Calculated properties

crystal  symmetry  method  remark  result
Br1 Ca1 Mn1 P1  P4/mmm  DFT-PBEsol  not the ground state  cell volume 88.43 Å³; number of atoms in the cell 4; volume per atom 22.11 Å³
ordered Na2Se0.8S0.2  I4/m  r²SCAN+rVV10  -  unit cell volume 750.6 Å³; number of atoms in the cell 30; volume per atom 25.02 Å³
Ag3 Li5  Cmmm  DFT-PBEsol  -  unit cell volume 248.2 Å³; number of formula units Z 2; volume per atom 15.51 Å³
Ge1 In3 La2  Pmm2  PET-MAD-S 1.6 (machine-learned potential)  -  cell volume (Z = 1) 163.7 Å³; volume per atom 27.28 Å³
H1 O1 Tl1  Pnma  HSE06+D3  -  cell volume 203.8 Å³; number of atoms in the cell 12
Mg2HgZn3S6  P3m1  DFT (LDA)  -  conventional cell volume 251.9 Å³; number of atoms in the cell 12
Br1 I1 Na2  Imma  hybrid DFT (HSE06)  -  unit cell volume 973.3 Å³; number of formula units Z 8
GaAl5N6  Amm2  DFT (r2SCAN)  -  cell volume V 238.2 Å³; number of formula units Z 2
Re1 S3 Te1 W1  P3m1  r²SCAN+D3(BJ)  -  unit-cell volume (Z = 1) 115.5 Å³
Be2 C5 V4  P-3m1  DFT (r2SCAN)  -  unit cell volume 91.41 Å³; number of formula units Z 1
Be1 Cd1 S4 Zn2  Cm  PET-MAD-S 1.6 (machine-learned potential)  -  unit cell volume 311.9 Å³; number of formula units Z 2; volume per atom 19.50 Å³
Cu1 Se1  Fm-3m  rSCAN  -  unit cell volume 133.4 Å³; number of atoms in the cell 8
Hf7 N2 O11  P1  r²SCAN+rVV10  -  unit cell volume (20 atoms) 227.0 Å³
B4 Mn3  Immm  DFT (r2SCAN)  -  conventional cell volume 113.8 Å³; number of formula units Z 2; volume per atom 8.130 Å³
Ir1 La1 Si3  I4mm  MACE-MPA-0 (machine-learned potential)  -  unit cell volume (10 atoms) 183.2 Å³
K2TaNbO6  Fm-3m  DFT-PBEsol  -  unit cell volume (40 atoms) 507.5 Å³